First-principles data

compound  symmetry  case  method  remark  result  experiment
Ti-Co-In compound TiCo2In  Fm-3m  -  SevenNet-l3i5 (machine-learned potential)  -  minimum optical phonon frequency ω_min at the Γ point (imaginary modes negative) 89.96 1/cm  -
Ca2Au2STeF2  P4mm  -  rev-vdW-DF2  -  minimum optical phonon frequency ω_min at the Γ point (imaginary modes negative) -84.87 1/cm  -
zirconium aluminum gallium carbide Zr6Al2GaC3  C2/m  ε_biax = -1% in the (001) plane  GGA-PBEsol  -  minimum optical phonon frequency ω_min at the Γ point (imaginary modes negative) 92.88 1/cm  -
Hf2VS3Se3  P3m1  on the lattice of Hf2SnS3Se3  rVV10  -  minimum optical phonon frequency ω_min at the Γ point (imaginary modes negative) -178.1 1/cm  -
L10 TaIr  -  [100] axis strained uniaxially by +1%  PET-OMAD-S (machine-learned potential)  -  minimum optical phonon frequency ω_min at the Γ point (imaginary modes negative) 128.2 1/cm  -
Ta-Pt compound Ta5Pt  C2/m  under biaxial strain of +1.5% in the (100) plane, other dimensions fixed  GGA-PBEsol  -  minimum optical phonon frequency ω_min at the Γ point (imaginary modes negative) 94.06 1/cm  -
La-Lu-Ga compound LaLu2Ga2  I4/mmm  -  HSE06 hybrid DFT  -  minimum optical phonon frequency ω_min at the Γ point (imaginary modes negative) 62.44 1/cm  -
rock-salt MgSe  Fm-3m  ε_biax = +4.5% in the (110) plane  GGA-PBEsol  -  minimum optical phonon frequency ω_min at the Γ point (imaginary modes negative) 102.2 1/cm; relative permittivity ε_r (electronic contribution, averaged over directions) 6.843; n_∞ (orientational average) 2.616  unstrained MgSe (rock salt, Fm-3m): refractive index 2.44 (at 589 nm); unstrained MgSe (rock-salt, Fm-3m): electronic permittivity 5.95
scandium carbide Sc3C2  R-3c  -  GGA-PBEsol  -  minimum optical phonon frequency ω_min at the Γ point (imaginary modes negative) 45.28 1/cm  -
indium bismuth oxide InBiO4  Cmmm  ε_biax = -1.5% in the (001) plane  r2SCAN meta-GGA  doubtful  minimum optical phonon frequency ω_min at the Γ point (imaginary modes negative) 38.51 1/cm  -
PtNiGe2Si2  R-3m  [0001] axis strained uniaxially by -1.2%  MACE-MPA-0 (machine-learned potential)  -  minimum optical phonon frequency ω_min at the Γ point (imaginary modes negative) 35.28 1/cm  -
W-Ru-Co compound WRuCo2  I-4m2  -  GGA-PBEsol  -  minimum optical phonon frequency ω_min at the Γ point (imaginary modes negative) 160.8 1/cm  -